Computed values

crystal, symmetry, method, result
Fe₃RuIr₄, "Pmma, No. 51", r2SCAN meta-GGA, unit-cell volume 214.9 Å³; number of formula units Z 2
Ac₂NiCoO₆, "P4/mmm, No. 123", r²SCAN+U, unit cell volume 119.8 Å³; number of atoms in the cell 10
BaSrY₂O₅, "P1, No. 1", SevenNet-l3i5+D3(BJ) (machine-learned potential), conventional cell volume 152.3 Å³; number of atoms in the cell 9
SnCSi6, R3m, PET-OMat-S (machine-learned potential), "cell volume V (hexagonal axes, 24 atoms) 456.1 Å³; volume per atom 19.00 Å³"
Ag₂CdSnSe₃Te, "Cm, No. 8", HSE12, conventional cell volume 470.9 Å³; number of formula units Z 2
CF₄, "C2/c, No. 15", r²SCAN+D4, unit-cell volume 251.8 Å³; number of atoms in the cell 20; volume per atom 12.59 Å³
HfSBr, "R3m, No. 160", DFT-LDA, "conventional cell volume (hexagonal axes, Z = 3) 195.1 Å³"
VFe2Ga, Fm-3m, DFT (PBEsol), conventional cell volume (16 atoms) 179.8 Å³
MnCoAl, "P4mm, No. 99", r2SCAN meta-GGA, unit cell volume (6 atoms) 73.44 Å³
MgLaLuSiO₆, "R3, No. 146", optB86b-vdW, unit-cell volume (hexagonal axes) 322.0 Å³; number of formula units Z 3
Sc₃AlN₄, "P2₁/m, No. 11", PET-MAD-S 1.6 (machine-learned potential), unit cell volume (16 atoms) 168.5 Å³
In₂GaAs₂Sb, "P3m1, No. 156", DFT (PBEsol), cell volume (Z = 1) 170.6 Å³